Simulation summary

TiRhGe (P63/mmc) | HSE | cell volume (6 atoms) 86.47 Å³
orthorhombic KSc2F7 (#65) | GGA-PBEsol | unit cell volume 277.9 Å³ | number of atoms in the cell 20
tetragonal PdCuSn (#129) | r²SCAN | unit cell volume 100.2 Å³ | number of atoms in the cell 6 | volume per atom 16.70 Å³
tetragonal Mn3Co4Pb (#123) | r²SCAN | conventional cell volume (Z = 1) 103.4 Å³
A15 Zr3Au (#223) | r²SCAN | cell volume 167.1 Å³ | number of atoms in the cell 8
Nb (Im-3m) | r²SCAN | unit-cell volume (2 atoms) 36.01 Å³ | volume per atom 18.01 Å³
hexagonal Pt2Te (#194) | SOGGA | cell volume V (Z = 2) 113.4 Å³
tetragonal Ag2InSbSe4 (#119) | GGA-PBEsol | conventional cell volume (Z = 2) 355.2 Å³
monoclinic hafnium dioxide | PET-MAD-S 1.6 (machine-learned potential) | cell volume (Z = 4) 138.8 Å³
PbSiCSn (P3m1) | GGA-PBE | unit cell volume 90.84 Å³ | number of formula units Z 1
trigonal Cd5HgSe6 (#157) | HSE | cell volume V (12 atoms) 349.6 Å³
tetragonal Ga8P5N3 (#139) | GGA-PBE | unit cell volume (Z = 2) 467.4 Å³
Sr2Zn4In3Sn (P-4m2) | r²SCAN | volume of the conventional unit cell (Z = 1) 240.3 Å³
cubic SiSn (#225) | vdW-DF-cx | cell volume 176.7 Å³ | number of formula units Z 4
SnBi3 (Pmm2) | LDA | unit cell volume 125.1 Å³ | number of formula units Z 1
trigonal MnZn5Te6 (#156) | PET-OMat-S (machine-learned potential) | unit-cell volume (12 atoms) 360.1 Å³ | volume per atom 30.00 Å³